formula & space group & system & functional & remark & resistivity from phonons at 300 K (in the basal plane) [μΩ cm] & resistivity from phonons at 300 K (along c) [μΩ cm] & electron-phonon coupling constant λ & electrons' mean free path at 300 K [nm] \\
\hline
RuCo2NiSi8 & P4/mmm & biaxially strained by +1% in the (001) plane & PBEsol & - & 37.80 & 43.69 & 1.028 & 3.377 \\
TiTaAlC & P-3m1 & - & PBEsol & - & 12.35 & 96.72 & 0.175 & 13.97 \\
Nb3Mo3AlSn & R3 & - & PBEsol & doubtful & 143.6 & 131.9 & 0.555 & 2.262 \\
HfNi2Si2 & I4/mmm & +2% strain along [001], no Poisson relaxation & r2SCAN & - & 16.74 & 8.820 & 0.302 & 8.469 \\
Sc3S2 & R-3m & under uniaxial strain of +1.2% in the [0001] direction & PBEsol & - & 105.2 & 66.00 & 0.407 & 2.534 \\
RuNiAgAl2 & I4mm & - & r2SCAN & - & 9.351 & 11.53 & 0.203 & 13.45 \\
Ti3Au2Ga & P4/mmm & at the lattice parameters of Ti3Pt2Ga & PBEsol & - & 15.69 & 41.74 & 0.449 & 4.720 \\
TiTaC & I4_1md & - & r2SCAN & - & 29.55 & 31.11 & 0.405 & 4.566 \\
TaNbCu3Al3 & P4mm & - & r2SCAN & - & 31.36 & 70.45 & 0.407 & 4.302 \\
Y4AgIn & P4/mmm & - & r2SCAN & - & 87.57 & 232.1 & 0.771 & 2.121 \\